Simulation summary

- intermetallic Pd2Pt5Ga [No. 55]: DFT (r2SCAN) optical reflectivity R at 450 nm 64 %, optical reflectivity R at 550 nm 68 %, optical reflectivity R at 633 nm 71 %, optical reflectivity R at 650 nm 72 %
- intermetallic Nb8In [No. 139]: DFT (r2SCAN) optical reflectivity R at 450 nm 53 %, optical reflectivity R at 550 nm 60 %, optical reflectivity R at 633 nm 64 %, optical reflectivity R at 650 nm 65 %
- Sc3Rh2In [P4/mmm]: DFT (r2SCAN) optical reflectivity R at 450 nm 39 %, optical reflectivity R at 550 nm 45 %, optical reflectivity R at 633 nm 48 %, optical reflectivity R at 650 nm 49 %
- Y6ZnAl5 [Cmmm]: DFT (r2SCAN) optical reflectivity R at 450 nm 58 %, optical reflectivity R at 550 nm 61 %, optical reflectivity R at 633 nm 61 %, optical reflectivity R at 650 nm 62 %
- intermetallic BaSrRh2Sn2 [No. 99]: DFT (r2SCAN) optical reflectivity R at 450 nm 44 %, optical reflectivity R at 550 nm 41 %, optical reflectivity R at 633 nm 52 %, optical reflectivity R at 650 nm 53 %
- PrVGe3 [P63/mmc]: DFT (r2SCAN) optical reflectivity R at 450 nm 55 %, optical reflectivity R at 550 nm 57 %, optical reflectivity R at 633 nm 56 %, optical reflectivity R at 650 nm 56 %
- Ni2AuSe4 [P-1]: DFT (r2SCAN) optical reflectivity R at 450 nm 32 %, optical reflectivity R at 550 nm 42 %, optical reflectivity R at 633 nm 47 %, optical reflectivity R at 650 nm 47 %
- intermetallic CaTaRh2 [No. 123]: DFT (r2SCAN) optical reflectivity R at 450 nm 50 %, optical reflectivity R at 550 nm 45 %, optical reflectivity R at 633 nm 43 %, optical reflectivity R at 650 nm 44 %
- Y3Cu4Sn2Si2 (yttrium copper tin silicide) [No. 71]: DFT (r2SCAN) optical reflectivity R at 450 nm 49 %, optical reflectivity R at 550 nm 49 %, optical reflectivity R at 633 nm 52 %, optical reflectivity R at 650 nm 52 %
- Y4Bi3P (yttrium bismuth phosphide) [No. 65]: r2SCAN+rVV10 optical reflectivity R at 450 nm 39 %, optical reflectivity R at 550 nm 35 %, optical reflectivity R at 633 nm 38 %, optical reflectivity R at 650 nm 38 %
- beta-MoB2 [R-3m]: DFT (r2SCAN) optical reflectivity R at 450 nm 42 %, optical reflectivity R at 550 nm 46 %, optical reflectivity R at 633 nm 49 %, optical reflectivity R at 650 nm 50 %
- Mn2AsO6 [P42/mnm]: r2SCAN+U optical reflectivity R at 450 nm 15 %, optical reflectivity R at 550 nm 19 %, optical reflectivity R at 633 nm 16 %, optical reflectivity R at 650 nm 18 %
- intermetallic La2Au3InAl4 [No. 115]: DFT (r2SCAN) optical reflectivity R at 450 nm 50 %, optical reflectivity R at 550 nm 51 %, optical reflectivity R at 633 nm 50 %, optical reflectivity R at 650 nm 50 %
- YNi2Al2 [I4/mmm]: DFT (r2SCAN) optical reflectivity R at 450 nm 44 %, optical reflectivity R at 550 nm 59 %, optical reflectivity R at 633 nm 63 %, optical reflectivity R at 650 nm 63 %
- Sc2Pt2Ge3 (scandium platinum germanide) [No. 63]: DFT (r2SCAN) optical reflectivity R at 450 nm 49 %, optical reflectivity R at 550 nm 48 %, optical reflectivity R at 633 nm 52 %, optical reflectivity R at 650 nm 52 %
- Ta4Ni2C (tantalum nickel carbide) [No. 227]: DFT (r2SCAN) optical reflectivity R at 450 nm 51 %, optical reflectivity R at 550 nm 51 %, optical reflectivity R at 633 nm 52 %, optical reflectivity R at 650 nm 52 %